Computed values

formula & space group & functional & remark & result \\
\hline
Zn9AlGa2 & P-1, #2 & PET-OMat-S (machine-learned potential) & doubtful: it relaxed to a cell whose proportions differ from the given one's by over 8% & volume of the conventional unit cell 193.7 Å³; number of formula units Z 1 \\
Sn2STe & R-3m, #166 & RPBE & - & volume of the conventional unit cell (hexagonal axes) 359.6 Å³; number of formula units Z 3 \\
MgScSi6 & P4/mmm, #123 & SOGGA11 & - & volume of the conventional unit cell (Z = 1) 137.9 Å³ \\
CaNb2Se6 & C2/m & MS-B86bl & - & volume of the conventional unit cell 520.5 Å³; number of atoms in the cell 18 \\
CuGeO3 & P4/m & r2SCAN & - & volume of the conventional unit cell (Z = 4) 311.2 Å³ \\
Bi4GeTe7 & P-3m1, #164 & r2SCAN & - & volume of the conventional unit cell 417.1 Å³; number of atoms in the cell 12 \\
PbZnS2 & P-6m2, #187 & rev-vdW-DF2 & - & volume of the conventional unit cell 226.6 Å³; number of atoms in the cell 8 \\
Pd4AgAu2 & C2/c, #15 & r2SCAN & - & volume of the conventional unit cell (28 atoms) 448.0 Å³; volume per atom 16.00 Å³ \\